According to DFT (r2SCAN), lutetium aluminum oxide (LuAlO3) [P63cm] has a shear modulus of 102 GPa and a Young's modulus of 261 GPa.
At the r²SCAN+rVV10 level, C13H18N4O3 [C2/c] shows a nearest neighbours (H–O) of 0.97 Å, a nearest neighbours (H–N) of 1.02 Å, a nearest neighbours (C–H) of 1.08 Å, a nearest neighbours (C–O) of 1.25 Å, a nearest neighbours (C–N) of 1.34 Å and a nearest neighbours (C–C) of 1.39 Å.
At the hybrid DFT (HSE06) level, Ga on Al's site next to a vacancy of O in θ-Al2O3 [C2/m] (remark: Ga_Al–v_O(+2) has rearranged away from the named sites) shows a metastable transition level above valence band (+2/+1) of 2.86 eV and a metastable transition level below conduction band (+2/+1) of 3.70 eV.
According to hybrid DFT (HSE06), sodium calcium protactinium oxide (Na3Ca2PaO6) [C2/m] has a calculated least direct gap of 5.45 eV, a calculated band gap with spin-orbit coupling of 5.21 eV and a calculated least direct gap with spin-orbit coupling of 5.21 eV.
According to DFT (r2SCAN), Mg3HfZr2N6 [C2/m] has an electrons per atom (filled shells, Hf 5d) of 2.0, a band centre from the valence band top (filled shells, Hf 5d) of -3.20 eV, an electrons per atom (filled shells, Zr 4d) of 2.1, a band centre from the valence band top (filled shells, Zr 4d) of -3.16 eV, an electrons per atom (filled shells, N 2p) of 4.5 and a band centre from the valence band top (filled shells, N 2p) of -2.39 eV.
At the DFT (r2SCAN) level, BiGaGeO5 [C2/c] shows an electron mass (at 3° from [101]) of 0.50 m_e, an electron mass (at 6° from [10−1]) of 1.5 m_e and an electron mass (along b) of 1.9 m_e.
According to r²SCAN shifted to the HSE06 gap, TiSr2O3F2 [P4/nmm] has a refractive index at 589 nm (across c) of 1.85 and a refractive index at 589 nm (along c) of 1.84.
Experimentally, ZnO (hexagonal, P63mc) has a Young's modulus of 122 GPa (polycrystal, 293 K) and a Poisson's ratio of 0.358 (polycrystal, 293 K). Experimentally, ZnO (wurtzite, P63mc) has a shear modulus of 46.3 GPa (single crystal, 298 K, Hill average from single-crystal constants, ultrasonic pulse) and a bulk modulus of 143.58 GPa (single crystal, 293 K, adiabatic, Hill average, ultrasonic pulse). Experimentally, ZnO (zincite, P63mc) has a density of 5.66 g/cm³ (293 K). According to DFT (r2SCAN), ZnO [P63mc] has a shear modulus of 41.5 GPa, a Young's modulus of 114 GPa, a Poisson ratio of 0.37, a density of 5.73 g/cm³, a hydrostatic bulk modulus of 150 GPa and a universal anisotropy index of 0.24.
According to the study of adsorption in HSE06 (starting from r²SCAN's structures), the (100) surface of Sr2LaTaO6 [P21/c] has an adsorption energy of H by HSE06 of 0.71 eV.
At the r²SCAN+rVV10 level, sodium lead bismuth selenide (NaPb2BiSe4) [P2/m] shows a volume of 27.4 Å³ per atom.
According to DFT (r2SCAN), Ti2O9P2 [P-1] has a bulk modulus of 28 GPa.
According to DFT (r2SCAN), scandium hydride (Sc2H) [Pna21] has a calculated band gap of 0.00 eV.
According to DFT (r2SCAN), barium silver titanium sulfide (BaAg2TiS4) [I222] has a static dielectric constant of 15.1.
At the r²SCAN with HSE06's shift level, amorphous Ge8Te78Se14 (remark: a learned potential made the glass) shows a refractive index at 1550 nm of 4.544.
At the DFT (r2SCAN) level, a HfAl3/6H-SiC (000-1) stack shows an interface energy of 1.83 J/m².
At the DFT-PBEsol level, Sn3SeTe2 [P-3m1] (P3m1 order with 17% unlike pairs) shows a volume of 29.2 Å³ per atom.
At the DFT (r2SCAN) level, the Sc-Co-Ni compound Sc4Co3Ni [P4/mmm] shows a formation energy of -0.35 eV per atom.
At the r²SCAN + spin-orbit coupling level, electron carriers in lanthanum yttrium oxide (LaY15O24) [C2] shows a highest power factor over relaxation time (300 K) of 3.0 ×10¹⁰ W/(m K² s), a highest power factor over relaxation time (600 K) of 7.7 ×10¹⁰ W/(m K² s) and a highest power factor over relaxation time (900 K) of 11 ×10¹⁰ W/(m K² s).
At the GW (G0W0 from r²SCAN) level, titanium niobium oxide (TiNbO4) [I41md] shows a quasiparticle weight at valence top of 0.63 and a quasiparticle weight at conduction bottom of 0.68.
According to vdW-DF-C09, NaScSeTe [R3m] has an elastic constant C13 of 23.65 GPa, an elastic constant C33 of 61.80 GPa, an elastic constant C44 of 26.44 GPa, a Poisson's ratio (Hill average) of 0.229, a longitudinal speed of sound in a polycrystal of 4.161 km/s and a transverse speed of sound in a polycrystal of 2.467 km/s.
At the HSEsol level, spinel Ga2ZnO4 shows a formation energy of -1.98 eV per atom.
According to DFT (r2SCAN), TiV2 [P6/mmm] has an energy above competing phases of 155 meV/atom.
According to r²SCAN+U, magnesium manganese oxide (MgMnO3) [Pnma] has a mean on site force constant (Mg) of 140 N/m, a mean on site force constant (Mn) of 443 N/m and a mean on site force constant (O) of 232 N/m.
According to DFT (r2SCAN), the Fe-Cu compound FeCu [Cmme] has a plasma frequency of 4.85 eV, a rms Fermi velocity of 4.75 ×10⁵ m/s, a resistivity times mean free path of 10.8 ×10⁻¹⁶ Ω m², a lowest plasma frequency of 2.86 eV, a highest plasma frequency of 5.82 eV and a resistivity times mean free path along best axis of 7.55 ×10⁻¹⁶ Ω m².
According to DD-RSH-CAM, In on P's site in Ca3InP3 [Pnma] (site 4c at 0.05 0.25 0.37) (remark: further charges may be stable) has a transition level above valence band (0/-1) of 0.76 eV, a transition level below conduction band (0/-1) of 1.06 eV, a transition level above valence band (-1/-2) of 1.55 eV and a transition level below conduction band (-1/-2) of 0.27 eV.
At the r²SCAN+rVV10 level, barium bismuth oxide (BaBi2O6) [P-31m] shows a shear modulus of 33 GPa and a Young's modulus of 86 GPa.
At the r²SCAN with HSE06 band edges level, BeCo/a-HfO2 (remark: a learned potential made the glass; doubtful) shows a hole barrier of 3.942 eV.
At the r²SCAN+U+rVV10 level, cesium titanium vanadium bromide (CsTiVBr6) [C2] shows a volume of 35.6 Å³ per atom.
At the DFT-PBEsol level, lead magnesium sulfide (Pb2MgS3) [Amm2] shows a volume of 23.5 Å³ per atom.
According to DFT (r2SCAN), actinium iridium hydride (AcIrH4) [C2/c] has a hole mass (at 10° from [10−1]) of 1.1 m_e, a hole mass (along b) of 4.8 m_e and a hole mass (at 6° from [101]) of 5.7 m_e.
At the HSE06 + spin-orbit coupling level, electron carriers in Y2SiO7C [P-1] shows a Seebeck coefficient at 300 K (doping 1e+18 per cm³) of -745 μV/K, a Seebeck coefficient at 300 K (doping 1e+19 per cm³) of -546 μV/K, a Seebeck coefficient at 300 K (doping 1e+20 per cm³) of -348 μV/K and a Seebeck coefficient at 300 K (doping 1e+21 per cm³) of -150 μV/K.
At the DFT (r2SCAN) level, the Ca-Mg-Ni compound Ca6MgNi2 [Immm] shows a nearest neighbours (Ni–Ni) of 2.30 Å, a nearest neighbours (Ca–Ni) of 2.94 Å and a nearest neighbours (Ca–Mg) of 3.26 Å.